Computed values

CsGa2H3P2O10 in P21/c
functional: HSE
calculated least direct gap: 6.55 eV
calculated band gap with spin-orbit coupling: 6.55 eV

Ca3Cd(CO3)4 in R32
functional: r²SCAN
electrons per atom (filled shells, Cd 4d): 10
band centre from the valence band top (filled shells, Cd 4d): -6.63 eV
electrons per atom (filled shells, C 2p): 1.4
band centre from the valence band top (filled shells, C 2p): -5.79 eV
electrons per atom (filled shells, O 2p): 4.9
band centre from the valence band top (filled shells, O 2p): -3.01 eV

LaNbO4 in I41/a, V(O), growth conditions most conducive to defect formation
functional: r²SCAN with HSE06 band edges
formation energy with Fermi level in mid gap: 0.25 eV

ordered ZnTe0.25Se0.5S0.25 in I-42m
functional: r²SCAN+SOC
undoped Seebeck coefficient with scattering by density of states (900 K): -988 μV/K

Y3Rh in Pnma
functional: r²SCAN
field gradient Vzz (Rh): 10.2 ×10²¹ V/m²
field gradient's asymmetry (Rh): 0.48

Ba3Cu2RuO9 in C2/m
functional: r²SCAN+U
quadrupole coupling size (Ru): 67.0 MHz
highest NQR line (Ru): 20.1 MHz

TiW2NbC4 in Pmm2
functional: optPBE-vdW
calculated band gap: 0.00 eV

Cs2SeTe2 in Cmc21
functional: MACE-MPA-0 (machine-learned potential)
remark: doubtful: it relaxed to a cell whose proportions differ from the given one's by over 8%
energy of formation: -0.79 eV/atom

PtV2Te6 in C2/m
functional: r²SCAN+rVV10
states at Fermi level with spin-orbit coupling: 0.59 per eV per atom

AsS2 in C2/m
functional: r²SCAN+rVV10
calculated least direct gap: 1.48 eV

Zr2CuB2 in Cmmm
functional: r²SCAN
nearest neighbours (B–B): 1.78 Å
nearest neighbours (Zr–B): 2.49 Å
nearest neighbours (Cu–B): 2.56 Å

V2O3F3 in Cm
functional: r²SCAN+U+rVV10
elastic constant (C11): 241 GPa
elastic constant (C12): 10.3 GPa
elastic constant (C13): 100 GPa
elastic constant (C22): 43.2 GPa
elastic constant (C23): 11.4 GPa
elastic constant (C33): 224 GPa